Compound & Symmetry & Theory & Remark & Result \\
\hline
Ba4GeC3 & C2/m & r2SCAN & - & conventional cell volume (16 atoms) 488.6 Å³ \\
PtNi$_{4}$Si$_{5}$ & P4/mmm & PBEsol & - & unit cell volume 117.0 Å³; number of formula units Z 1 \\
Co$_{7}$Sn & Fm-3m & LDA & - & volume of the conventional unit cell (Z = 4) 354.3 Å³ \\
TiS2 & Pca21 & PBE & - & volume of the conventional unit cell 210.3 Å³; number of formula units Z 4 \\
Na$_{2}$NbVS$_{4}$ & P-6m2 & PBEsol & - & unit cell volume (Z = 1) 134.0 Å³ \\
CoMn & R-3m & PBEsol & doubtful & unit cell volume (hexagonal axes) 60.33 Å³; number of formula units Z 3 \\
CsHgScTe3 & Cmcm & r²SCAN+rVV10 & - & unit cell volume 837.1 Å³; number of formula units Z 4 \\
alpha-PbO2-type SnO2 & Pbcn & PET-MAD-S 1.6 (machine-learned potential) & - & volume of the conventional unit cell (Z = 4) 142.5 Å³; volume per atom 11.87 Å³ \\
VPb & P2$_{1}$3 & PET-OMat-S (machine-learned potential) & - & unit cell volume 161.5 Å³; number of formula units Z 4 \\
Hg2Zn3Te5 & R3m & r2SCAN & - & unit cell volume (hexagonal axes) 937.5 Å³; number of formula units Z 3 \\
Gd$_{3}$CuO$_{6}$ & P-1 & r²SCAN+U & - & unit cell volume 267.4 Å³; number of atoms in the cell 20; volume per atom 13.37 Å³ \\
YCoC & P4$_{2}$/mmc & r2SCAN & - & unit-cell volume (Z = 2) 91.62 Å³; volume per atom 15.27 Å³ \\